{"compound": "HfTa2Nb3", "space_group": "P4/mmm", "method": "r2SCAN", "elastic stiffness constant C11 [GPa]": 233, "elastic stiffness constant C12 [GPa]": 116, "elastic stiffness constant C13 [GPa]": 133, "elastic stiffness constant C33 [GPa]": 222, "elastic stiffness constant C44 [GPa]": 33.2, "elastic stiffness constant C66 [GPa]": 35.2}
{"compound": "Ca2Cu", "space_group": "Pnma", "method": "optB86b-vdW", "formation enthalpy [eV per atom]": -0.12}
{"compound": "orthorhombic AlGa3As2Sb2", "space_group": "Pmm2", "system": "biaxially strained by +1.6% in the (100) plane", "method": "PBEsol", "wavenumber of the lowest-lying optical phonon at the Brillouin zone centre (negative if imaginary) [1/cm]": 49.62}
{"compound": "Sc3Rh2Ga", "space_group": "P4/mmm", "method": "r2SCAN", "interband ε_2 at 0.5 eV": 42, "interband ε_2 at 0.75 eV": 34, "interband ε_2 at 1 eV": 37, "interband ε_2 at 1.25 eV": 30, "interband ε_2 at 1.5 eV": 23, "interband ε_2 at 2 eV": 14}
{"compound": "monoclinic AgS2", "space_group": "Cc", "system": "neutral silver monovacancy (V_Ag) (site 2 of 2), S-rich limit, 36-atom supercell", "method": "HSE06", "remark": "doubtful: it includes the strain energy of another functional's geometry", "defect formation energy [eV]": 1.60}
{"compound": "monoclinic Bi4Sc2Ba3", "space_group": "C2/m", "method": "r2SCAN+rVV10 shifted to the HSE06 gap", "calculated excess of the optical onset over the energy gap [eV]": 0.17, "direct absorption edge (α = 10 μm⁻¹) [eV]": 1.35, "linear absorption coefficient (direct transitions, 589 nm) [per μm]": 30, "ideal solar cell efficiency for a 0.5 μm thick absorber with direct absorption only [%]": 21.4}
{"compound": "tetragonal IrTa2", "space_group": "I4/mmm", "method": "r2SCAN", "Debye temperature from elastic constants [K]": 210.6}
{"compound": "tetragonal TaGaPtO6", "space_group": "P42nm", "system": "T/K = 600", "method": "r2SCAN", "100 × F_cubic/F_harmonic at classical thermal displacements": 20, "Γ_4ph as a percentage of Γ_total for heat-carrying phonons": 8, "wave-like tunneling share of κ_L in percent": 9}
{"compound": "CaAl4O7", "space_group": "C2/c", "system": "Al vacancy, site 8f at 0.12 0.44 0.74, in the growth that favours it most", "method": "r2SCAN with HSE06 band edges", "defect formation energy at the valence band maximum (q = -3) [eV]": 12.55}
{"compound": "tetragonal PdRh4La6", "space_group": "I-42m", "method": "r2SCAN", "λ_dip (reflectance) [nm]": 440, "dip reflectance [%]": 51}
{"compound": "Hg4InGa7O16", "space_group": "C2/m", "method": "r2SCAN+rVV10", "modulus of rigidity (G) [GPa]": 48, "modulus of elasticity in tension [GPa]": 133}
{"compound": "orthorhombic PdEu", "space_group": "Cmcm", "method": "r2SCAN", "elastic stiffness constant C11 [GPa]": 76.2, "elastic stiffness constant C12 [GPa]": 34.8, "elastic stiffness constant C13 [GPa]": 46.0, "elastic stiffness constant C22 [GPa]": 85.0, "elastic stiffness constant C23 [GPa]": 46.7, "elastic stiffness constant C33 [GPa]": 80.0}
{"compound": "rhombohedral InAl3Mg2Se8", "space_group": "R-3m", "method": "r2SCAN", "remark": "doubtful", "orientationally averaged effective hole mass (harmonic average) [m_e]": 1.162}
{"compound": "MnPt6Al5", "space_group": "C2/m", "method": "r2SCAN", "maximum spin moment within an atomic sphere [μ_B]": 4.06}
{"compound": "hexagonal Al2La", "space_group": "P6/mmm", "method": "r2SCAN", "average interband contribution to Im(ε) in the 800–2500 nm range": 16}
{"compound": "ScRu3C", "space_group": "Pm-3m", "system": "(111) surface, ending in half a plane of C over ScRu3", "method": "r2SCAN", "shift of the outer C atoms toward the vacuum, relative to the slab midplane [Å]": -0.18}
{"compound": "trigonal WNbCrN3", "space_group": "P3m1", "method": "PET-OMat-S (machine-learned potential)", "remark": "not the ground state; without LO-TO splitting", "highest phonon wavenumber at q = 0 (without LO–TO splitting) [1/cm]": 627}
{"compound": "monoclinic Au2Cu4Pd3", "space_group": "C2/m", "method": "r2SCAN", "average net Bader charge per Pd atom [e]": -0.16, "average net Bader charge per Cu atom [e]": 0.30, "average net Bader charge per Au atom [e]": -0.37}
{"compound": "monoclinic InTeO3Cl", "space_group": "P21/c", "method": "r2SCAN and r2SCAN+rVV10", "optical dielectric constant": 4.11, "ionic contribution to the dielectric constant": 9.18, "refractive index n": 2.03, "double refraction": 0.227, "normal-incidence reflectance below the band gap": 0.115, "electronic polarisability [Å³ per formula unit]": 11.9}
{"compound": "Hf2ZrC3", "space_group": "Pnma", "method": "r2SCAN", "elastic stiffness constant C44 [GPa]": 180, "elastic stiffness constant C55 [GPa]": 198, "elastic stiffness constant C66 [GPa]": 181}
{"compound": "trigonal Zn10Cu6Ir", "space_group": "P-31m", "method": "r2SCAN", "CIELAB lightness L*": 85, "a* value": -1, "b* coordinate in CIELAB colour space": 7, "CIE 1976 a,b chroma": 7}
{"compound": "tetragonal Ga2AuPtSr", "space_group": "P4/nmm", "method": "r2SCAN", "interband ε_2 at 0.5 eV": 71, "interband ε_2 at 0.75 eV": 57, "interband ε_2 at 1 eV": 36, "interband ε_2 at 1.25 eV": 28, "interband ε_2 at 1.5 eV": 28, "interband ε_2 at 2 eV": 15}
{"compound": "triclinic Ra2CuMnP4O14", "space_group": "P1", "method": "r2SCAN+U", "Cu-projected spin moment magnitude from a calculation with spin-orbit coupling [μ_B]": 0.71, "Mn-projected spin moment magnitude from a calculation with spin-orbit coupling [μ_B]": 4.14}
{"compound": "Ru5Cu3", "space_group": "P-6m2", "system": "on the lattice of Ru5Pt3", "method": "LDA", "electronic DOS in a window of about ±0.2 eV centered on the Fermi energy [states/eV per atom]": 0.797}